crystal	symmetry	system	method	remark	result
Sr2Zn3O5	Immm	-	DFT-r2SCAN	-	E_f -2.1 eV/atom
colquiriite-type CrCaLiF₆	-	-	r2SCAN+U	-	mean net atomic charge of Li from Bader analysis 0.92 e; mean net atomic charge of Ca from Bader analysis 1.72 e; mean net atomic charge of Cr from Bader analysis 2.06 e; mean net atomic charge of F from Bader analysis -0.78 e
PtY₂Si₂	C2/m	-	DFT-r2SCAN	-	magnetisation μ0M 0.058 T; P(EF) 49 %
AuBiRb₂Cl₆	P1	-	r2SCAN+rVV10	-	mean atomic volume 31 Å³/atom
Ag₂ClBr(0 1 0) slab	Fmm2	film 17.7 angstroms in thickness	WC	doubtful: it includes the strain energy of another functional's geometry	γ_surf 0.1 J/m^2
I-42d MgGeAs₂ (001)/P-43m Cu₃TaTe₄ (100)	-	-	r2SCAN+rVV10 with HSE06 band edges	-	valence band offset Ev(MgGeAs₂) − Ev(Cu₃TaTe₄) -0.07 eV; conduction band offset Ec(MgGeAs₂) − Ec(Cu₃TaTe₄) -0.19 eV
V₃Ca₂O₈	C2/m	-	r2SCAN+U	-	ω_max 795 cm⁻¹; highest longitudinal-optic mode frequency at the Brillouin zone centre 794 cm⁻¹; arithmetic mean of the phonon frequencies 375 cm⁻¹; Debye temperature from the mean lattice vibrational frequency 720 K; largest phonon DOS gap 0 cm⁻¹; zero-point vibrational energy (ZPVE) 69.8 meV atom⁻¹
Cmc2₁ Ag₅SbS₄ (010) covered by Fm-3m Cu (111)	-	-	r2SCAN+rVV10	this method failed a lab check: work of separation	work per unit area to separate the interface into two free surfaces 1.55 J/m^2
Rh₃ScY₂	P4/mmm	-	DFT-r2SCAN	-	incompressibility 126 GPa
Al₂CuS₄	Fd-3m	-	DFT-r2SCAN	-	mean atomic volume 17 Å³/atom
Fe2Ni8Rh	C2/m	-	DFT-r2SCAN	-	elastic stiffness constant C46 2.0 GPa
Mo2Al	Fmmm	-	DFT-PBEsol	-	lowest optical phonon frequency at Γ (imaginary shown as negative) -32.47 cm⁻¹
Ge₂₂Te₃₉Se₃₉ glass (at.%)	-	-	r2SCAN+rVV10	a learned potential made the glass; this method failed its lab check; its conductivities tend to be low	100 K thermal conductivity by the Allen-Feldman (AF) method 0.115 W/m·K; 150 K thermal conductivity by the Allen-Feldman (AF) method 0.120 W/m·K; 200 K thermal conductivity by the Allen-Feldman (AF) method 0.122 W/m·K; 250 K thermal conductivity by the Allen-Feldman (AF) method 0.123 W/m·K; 400 K thermal conductivity by the Allen-Feldman (AF) method 0.125 W/m·K; 500 K thermal conductivity by the Allen-Feldman (AF) method 0.125 W/m·K
Cr₂GaTe₄	Fd-3m	-	r2SCAN+rVV10	-	elastic stiffness constant C11 72.8 GPa; elastic stiffness constant C12 46.1 GPa; elastic stiffness constant C44 29.7 GPa
Sn₃Se₄Te₂	P3m1	at a pressure of 2 GPa	rVV10	doubtful: it relaxed to a cell whose proportions differ from the given one's by over 8%	lowest optical phonon frequency at Γ (imaginary shown as negative) 19.67 cm⁻¹
MoNi₃ on an AlN (000-1) substrate	-	-	r2SCAN with HSE06 band edges	this method failed its lab check	barrier height ΦBn 3.29 eV; barrier height ΦBp 2.32 eV